DFT results

CdMg₂O₃ (Immm) by r2SCAN -> cell volume V (12 atoms) 128.4 Å³
Ba2As (I4/mmm) by LDA -> cell volume V (Z = 4) 411.2 Å³
Br₄ClU (P-1) by r2SCAN+rVV10 -> cell volume V 404.3 Å³, number of atoms in the cell 12
wurtzite indium antimonide by PBEsol+D3(BJ) -> cell volume V (Z = 2) 132.8 Å³